Simulation summary

r2SCAN + SOC run on orthorhombic Ga2SrSe4 (Cccm, orthorhombic), conduction electrons finished: S (300 K, doping 1e+18 cm⁻³) = -364 μV K⁻¹, S (300 K, doping 1e+19 cm⁻³) = -177 μV K⁻¹, S (300 K, doping 1e+20 cm⁻³) = -54 μV K⁻¹
HSE06 + SOC run on monoclinic PtBa6S5 (C2/m, monoclinic), conduction electrons finished: S (300 K, doping 1e+18 cm⁻³) = -686 μV K⁻¹, S (300 K, doping 1e+19 cm⁻³) = -488 μV K⁻¹, S (300 K, doping 1e+20 cm⁻³) = -294 μV K⁻¹, S (300 K, doping 1e+21 cm⁻³) = -111 μV K⁻¹
r2SCAN + SOC run on ScNaSi2O6 pyroxene, valence-band holes finished: S (300 K, doping 1e+18 cm⁻³) = 601 μV K⁻¹, S (300 K, doping 1e+19 cm⁻³) = 404 μV K⁻¹, S (300 K, doping 1e+20 cm⁻³) = 216 μV K⁻¹, S (300 K, doping 1e+21 cm⁻³) = 87 μV K⁻¹
HSE06 + SOC run on monoclinic Sb2F7 (P2_1/m, monoclinic), valence-band holes finished: S (300 K, doping 1e+18 cm⁻³) = 618 μV K⁻¹, S (300 K, doping 1e+19 cm⁻³) = 420 μV K⁻¹, S (300 K, doping 1e+20 cm⁻³) = 226 μV K⁻¹, S (300 K, doping 1e+21 cm⁻³) = 69 μV K⁻¹
r2SCAN + SOC run on tetragonal SnZn2S4 (I-42m, tetragonal), conduction electrons finished: S (300 K, doping 1e+18 cm⁻³) = -332 μV K⁻¹, S (300 K, doping 1e+19 cm⁻³) = -152 μV K⁻¹, S (300 K, doping 1e+20 cm⁻³) = -44 μV K⁻¹
HSE06 + SOC run on rhombohedral TiNbP3O12 (R3c, rhombohedral), valence-band holes (remark: The holes are so heavy that they may hop rather than move in bands, which the calculation assumes) finished: S (300 K, doping 1e+18 cm⁻³) = 715 μV K⁻¹, S (300 K, doping 1e+19 cm⁻³) = 517 μV K⁻¹, S (300 K, doping 1e+20 cm⁻³) = 324 μV K⁻¹, S (300 K, doping 1e+21 cm⁻³) = 143 μV K⁻¹
r2SCAN + SOC run on monoclinic RbZnH2Se2O6Br (P2/c, monoclinic), valence-band holes finished: S (300 K, doping 1e+18 cm⁻³) = 661 μV K⁻¹, S (300 K, doping 1e+19 cm⁻³) = 463 μV K⁻¹, S (300 K, doping 1e+20 cm⁻³) = 270 μV K⁻¹, S (300 K, doping 1e+21 cm⁻³) = 91 μV K⁻¹
r2SCAN + SOC run on TmBi2O4Br (P4/mmm), electrons finished: S (300 K, doping 1e+18 cm⁻³) = -339 μV K⁻¹, S (300 K, doping 1e+19 cm⁻³) = -157 μV K⁻¹, S (300 K, doping 1e+20 cm⁻³) = -44 μV K⁻¹
HSE06 + SOC run on AuN2Te (P-1), electrons finished: S (300 K, doping 1e+18 cm⁻³) = -628 μV K⁻¹, S (300 K, doping 1e+19 cm⁻³) = -430 μV K⁻¹, S (300 K, doping 1e+20 cm⁻³) = -235 μV K⁻¹, S (300 K, doping 1e+21 cm⁻³) = -71 μV K⁻¹
r2SCAN + SOC run on orthorhombic Bi2Co2NbSc (Pmn2_1, orthorhombic), valence-band holes (remark: The undoped crystal's own electrons and holes change the coefficient by 10 μV/K or more up to 10¹⁹ per cm³ at 900 K, and the second set's often at heavier doping and lower temperature too. Those values hang on the gap, and on giving electrons and holes the same relaxation time. HSE06 gives these bands a gap of 1.01 eV) finished: S (300 K, doping 1e+18 cm⁻³) = 551 μV K⁻¹, S (300 K, doping 1e+19 cm⁻³) = 353 μV K⁻¹, S (300 K, doping 1e+20 cm⁻³) = 162 μV K⁻¹, S (300 K, doping 1e+21 cm⁻³) = 56 μV K⁻¹
r2SCAN + SOC run on cubic BiRhZr (F-43m, cubic), conduction electrons (remark: The undoped crystal's own electrons and holes change the coefficient by 10 μV/K or more up to 10¹⁸ per cm³ at 900 K, and the second set's often at heavier doping and lower temperature too. Those values hang on the gap, and on giving electrons and holes the same relaxation time. HSE06 gives these bands a gap of 1.25 eV) finished: S (300 K, doping 1e+18 cm⁻³) = -682 μV K⁻¹, S (300 K, doping 1e+19 cm⁻³) = -484 μV K⁻¹, S (300 K, doping 1e+20 cm⁻³) = -287 μV K⁻¹, S (300 K, doping 1e+21 cm⁻³) = -107 μV K⁻¹
HSE06 + SOC run on orthorhombic ZnGeN2 (Pna21), electrons finished: S (300 K, doping 1e+18 cm⁻³) = -300 μV K⁻¹, S (300 K, doping 1e+19 cm⁻³) = -126 μV K⁻¹, S (300 K, doping 1e+20 cm⁻³) = -33 μV K⁻¹
r2SCAN + SOC run on triclinic AgBSe2 (P-1, triclinic), valence-band holes (remark: The undoped crystal's own electrons and holes change the coefficient by 10 μV/K or more up to 10¹⁸ per cm³ at 900 K, and the second set's often at heavier doping and lower temperature too. Those values hang on the gap, and on giving electrons and holes the same relaxation time. r2SCAN usually makes a gap too narrow. HSE06 gives these bands a gap of 1.67 eV) finished: S (300 K, doping 1e+18 cm⁻³) = 514 μV K⁻¹, S (300 K, doping 1e+19 cm⁻³) = 319 μV K⁻¹, S (300 K, doping 1e+20 cm⁻³) = 148 μV K⁻¹, S (300 K, doping 1e+21 cm⁻³) = 48 μV K⁻¹
r2SCAN + SOC run on orthorhombic Ta2CaLi2O7 (Cmcm, orthorhombic), valence-band holes (remark: The holes are so heavy that they may hop rather than move in bands, which the calculation assumes) finished: S (300 K, doping 1e+18 cm⁻³) = 758 μV K⁻¹, S (300 K, doping 1e+19 cm⁻³) = 560 μV K⁻¹, S (300 K, doping 1e+20 cm⁻³) = 363 μV K⁻¹, S (300 K, doping 1e+21 cm⁻³) = 180 μV K⁻¹
HSE06 + SOC run on tetragonal CdKSb (P4/nmm, tetragonal), valence-band holes finished: S (300 K, doping 1e+18 cm⁻³) = 120 μV K⁻¹, S (300 K, doping 1e+19 cm⁻³) = 248 μV K⁻¹, S (300 K, doping 1e+20 cm⁻³) = 84 μV K⁻¹, S (300 K, doping 1e+21 cm⁻³) = 33 μV K⁻¹
r2SCAN + SOC run on Lu2Ti2O7 (C2/m), holes finished: S (300 K, doping 1e+18 cm⁻³) = 622 μV K⁻¹, S (300 K, doping 1e+19 cm⁻³) = 425 μV K⁻¹, S (300 K, doping 1e+20 cm⁻³) = 240 μV K⁻¹, S (300 K, doping 1e+21 cm⁻³) = 108 μV K⁻¹
HSE06 + SOC run on LaSbF8 (P21/m), holes (remark: The holes are so heavy that they may hop rather than move in bands, which the calculation assumes) finished: S (300 K, doping 1e+18 cm⁻³) = 801 μV K⁻¹, S (300 K, doping 1e+19 cm⁻³) = 603 μV K⁻¹, S (300 K, doping 1e+20 cm⁻³) = 404 μV K⁻¹, S (300 K, doping 1e+21 cm⁻³) = 205 μV K⁻¹
HSE06 + SOC run on hexagonal Rb2GeSi3O9 (P6_3/m, hexagonal), conduction electrons finished: S (300 K, doping 1e+18 cm⁻³) = -388 μV K⁻¹, S (300 K, doping 1e+19 cm⁻³) = -198 μV K⁻¹, S (300 K, doping 1e+20 cm⁻³) = -59 μV K⁻¹
r2SCAN + SOC run on 2H-GaAgO2, valence-band holes (remark: The undoped crystal's own electrons and holes change the coefficient by 10 μV/K or more up to 10¹⁸ per cm³ at 900 K, and the second set's often at heavier doping and lower temperature too. Those values hang on the gap, and on giving electrons and holes the same relaxation time. r2SCAN usually makes a gap too narrow. HSE06 gives these bands a gap of 2.05 eV) finished: S (300 K, doping 1e+18 cm⁻³) = 749 μV K⁻¹, S (300 K, doping 1e+19 cm⁻³) = 551 μV K⁻¹, S (300 K, doping 1e+20 cm⁻³) = 355 μV K⁻¹, S (300 K, doping 1e+21 cm⁻³) = 173 μV K⁻¹
r2SCAN + SOC run on rhombohedral CuAsO3 (R-3, rhombohedral), conduction electrons (remark: The undoped crystal's own electrons and holes change the coefficient by 10 μV/K or more up to 10²⁰ per cm³ at 300 K, up to 10²⁰ at 600 K and up to 10²⁰ at 900 K, and the second set's often at heavier doping and lower temperature too. Those values hang on the overlap, and on giving electrons and holes the same relaxation time. r2SCAN can close a real gap. HSE06 gives these bands a gap of 0.80 eV) finished: S (300 K, doping 1e+18 cm⁻³) = -46 μV K⁻¹, S (300 K, doping 1e+19 cm⁻³) = -47 μV K⁻¹, S (300 K, doping 1e+20 cm⁻³) = -49 μV K⁻¹
HSE06 + SOC run on tetragonal AuLaO (P4/nmm, tetragonal), valence-band holes finished: S (300 K, doping 1e+18 cm⁻³) = 492 μV K⁻¹, S (300 K, doping 1e+19 cm⁻³) = 305 μV K⁻¹, S (300 K, doping 1e+20 cm⁻³) = 122 μV K⁻¹, S (300 K, doping 1e+21 cm⁻³) = 60 μV K⁻¹
HSE06 + SOC run on trigonal HfSc2Ag2S6 (P-31m, trigonal), valence-band holes finished: S (300 K, doping 1e+18 cm⁻³) = 515 μV K⁻¹, S (300 K, doping 1e+19 cm⁻³) = 338 μV K⁻¹, S (300 K, doping 1e+20 cm⁻³) = 218 μV K⁻¹, S (300 K, doping 1e+21 cm⁻³) = 66 μV K⁻¹
r2SCAN + SOC run on wurtzite-derived WZn3N4, valence-band holes finished: S (300 K, doping 1e+18 cm⁻³) = 543 μV K⁻¹, S (300 K, doping 1e+19 cm⁻³) = 346 μV K⁻¹, S (300 K, doping 1e+20 cm⁻³) = 167 μV K⁻¹, S (300 K, doping 1e+21 cm⁻³) = 80 μV K⁻¹
HSE06 + SOC run on rhombohedral ZrBaO3 (R-3c, rhombohedral), conduction electrons finished: S (300 K, doping 1e+18 cm⁻³) = -518 μV K⁻¹, S (300 K, doping 1e+19 cm⁻³) = -324 μV K⁻¹, S (300 K, doping 1e+20 cm⁻³) = -154 μV K⁻¹, S (300 K, doping 1e+21 cm⁻³) = -47 μV K⁻¹
HSE06 + SOC run on cubic GaIn3O6 (Ia-3, cubic), valence-band holes finished: S (300 K, doping 1e+18 cm⁻³) = 768 μV K⁻¹, S (300 K, doping 1e+19 cm⁻³) = 570 μV K⁻¹, S (300 K, doping 1e+20 cm⁻³) = 372 μV K⁻¹, S (300 K, doping 1e+21 cm⁻³) = 177 μV K⁻¹
HSE06 + SOC run on orthorhombic Cu2BaSiTe4 (I222, orthorhombic), valence-band holes finished: S (300 K, doping 1e+18 cm⁻³) = 396 μV K⁻¹, S (300 K, doping 1e+19 cm⁻³) = 203 μV K⁻¹, S (300 K, doping 1e+20 cm⁻³) = 63 μV K⁻¹
r2SCAN + SOC run on Ba2CaSnSe4 (P2/m), electrons finished: S (300 K, doping 1e+18 cm⁻³) = -494 μV K⁻¹, S (300 K, doping 1e+19 cm⁻³) = -301 μV K⁻¹, S (300 K, doping 1e+20 cm⁻³) = -133 μV K⁻¹, S (300 K, doping 1e+21 cm⁻³) = -39 μV K⁻¹
r2SCAN + SOC run on monoclinic C8H4K2O4 (P2_1/c, monoclinic), valence-band holes (remark: The holes are so heavy that they may hop rather than move in bands, which the calculation assumes) finished: S (300 K, doping 1e+18 cm⁻³) = 734 μV K⁻¹, S (300 K, doping 1e+19 cm⁻³) = 536 μV K⁻¹, S (300 K, doping 1e+20 cm⁻³) = 337 μV K⁻¹, S (300 K, doping 1e+21 cm⁻³) = 138 μV K⁻¹
r2SCAN + SOC run on triclinic C11H9CuIN3O (P-1, triclinic), conduction electrons (remark: The undoped crystal's own electrons and holes change the coefficient by 10 μV/K or more up to 10¹⁸ per cm³ at 900 K, and the second set's often at heavier doping and lower temperature too. Those values hang on the gap, and on giving electrons and holes the same relaxation time. r2SCAN usually makes a gap too narrow. HSE06 gives these bands a gap of 2.62 eV) finished: S (300 K, doping 1e+18 cm⁻³) = -645 μV K⁻¹, S (300 K, doping 1e+19 cm⁻³) = -447 μV K⁻¹, S (300 K, doping 1e+20 cm⁻³) = -252 μV K⁻¹
HSE06 + SOC run on wolframite-type NbScO4, valence-band holes finished: S (300 K, doping 1e+18 cm⁻³) = 755 μV K⁻¹, S (300 K, doping 1e+19 cm⁻³) = 556 μV K⁻¹, S (300 K, doping 1e+20 cm⁻³) = 360 μV K⁻¹, S (300 K, doping 1e+21 cm⁻³) = 176 μV K⁻¹
r2SCAN + SOC run on tetragonal Ti3PtSr4O12 (P4/m, tetragonal), conduction electrons finished: S (300 K, doping 1e+18 cm⁻³) = -484 μV K⁻¹, S (300 K, doping 1e+19 cm⁻³) = -286 μV K⁻¹, S (300 K, doping 1e+20 cm⁻³) = -97 μV K⁻¹, S (300 K, doping 1e+21 cm⁻³) = -42 μV K⁻¹
HSE06 + SOC run on BaAlGeF (P4/nmm), holes finished: S (300 K, doping 1e+18 cm⁻³) = 16 μV K⁻¹, S (300 K, doping 1e+19 cm⁻³) = 17 μV K⁻¹, S (300 K, doping 1e+20 cm⁻³) = 29 μV K⁻¹